Simulation summary

Crystal & Symmetry & Functional & Result \\
\hline
cubic cesium thallium trichloride & Fm-3m & LDA & unit-cell volume 1264 Å³; number of atoms in the cell 40 \\
Bi7ReSb24Se48 & Cm & r2SCAN+rVV10 & conventional cell volume 4539 Å³; number of formula units Z 2; volume per atom 28.37 Å³ \\
InLi & R-3m & PBEsol+SOC & volume of the unit cell (hexagonal axes, Z = 3) 124.3 Å³ \\
Hf2ScBiO8 & Imm2 & r2SCAN & cell volume (24 atoms) 305.8 Å³; volume per atom 12.74 Å³ \\
La2CoMnO6 & P21/c & HSE06 & conventional cell volume 235.0 Å³; number of atoms in the cell 20 \\
SnGe & P63mc & r2SCAN & volume of the conventional unit cell (4 atoms) 115.0 Å³ \\
Na3InZrSiO4(PO4)2 & Cc & r2SCAN & cell volume V 1087 Å³; number of formula units Z 4 \\
hcp hafnium metal & P63/mmc & r2SCAN & volume of the conventional unit cell 44.52 Å³; number of atoms in the cell 2 \\
Sn4Hf3ZrS12 & Pm & r2SCAN & unit cell volume 493.1 Å³; number of formula units Z 1 \\
vanadium monoboride & Pnma & HISS & unit cell volume 69.65 Å³; number of atoms in the cell 8 \\
ScYB2N4 & P2/m & PET-OMat-S (machine-learned potential) & unit cell volume 81.23 Å³; number of atoms in the cell 8 \\
LaCa3P2N & Immm & r2SCAN & cell volume V 335.3 Å³; number of formula units Z 2 \\
GaBa & C2/m & r2SCAN+SOC & conventional cell volume 314.1 Å³; number of formula units Z 4 \\
Zn5Ti2Si & Pbam & MACE-MPA-0 (machine-learned potential) & unit cell volume (Z = 2) 233.2 Å³ \\
LaTlGe2O6 & C2/c & r2SCAN & conventional cell volume (Z = 4) 642.0 Å³; volume per atom 16.05 Å³ \\
ZrV2SiC4 & P3m1 & MS-PBEl & unit cell volume (Z = 1) 97.76 Å³ \\
Ga2AgS3I & Cm & HSE06 & volume of the unit cell 351.6 Å³; number of formula units Z 2; volume per atom 25.12 Å³ \\
SnGeTiO6 & P312 & HSE06 & unit cell volume 93.52 Å³; number of atoms in the cell 9 \\
Fe3Co2 & C2/m & PBEsol & cell volume V 109.8 Å³; number of formula units Z 2 \\
Mo2WNb3 & Cmmm & r2SCAN & cell volume 200.6 Å³; number of formula units Z 2 \\
RbAsSe3 & Immm & optB88-vdW & unit cell volume (20 atoms) 645.0 Å³ \\
PdTa & P4/nmm & r2SCAN & conventional cell volume (Z = 2) 65.79 Å³; volume per atom 16.45 Å³ \\
Ga10P8SbAs & Pm & GFN1-xTB (tight binding) & conventional cell volume (20 atoms) 464.7 Å³ \\
Al3Ni2Co & P21/m & PBE & unit cell volume 144.2 Å³; number of atoms in the cell 12 \\
Ru3Ta2La & P4/mmm & PBEsol & unit cell volume 104.8 Å³; number of atoms in the cell 6; volume per atom 17.47 Å³ \\
Ga2AlPAs2 & I-4m2 & PBEsol+D3(BJ) & conventional cell volume 260.3 Å³; number of formula units Z 2 \\
cubic scandium(III) fluoride & - & vdW-DF-cx & unit cell volume (4 atoms) 65.76 Å³; volume per atom 16.44 Å³ \\
ZnNa6S4 & P63mc & PBEsol & unit cell volume (Z = 2) 466.4 Å³; volume per atom 21.20 Å³ \\
InN & F-43m & LDA & cell volume V 122.8 Å³; number of atoms in the cell 8 \\
Cs2SnBrCl5 & I4mm & r2SCAN & unit cell volume 592.2 Å³; number of atoms in the cell 18 \\
Cu8Co & I4/mmm & EAM (force field) & unit cell volume 211.5 Å³; number of formula units Z 2; volume per atom 11.75 Å³ \\
Na2CaS2 & P-3m1 & r2SCAN+rVV10 & volume of the conventional unit cell (Z = 1) 111.9 Å³ \\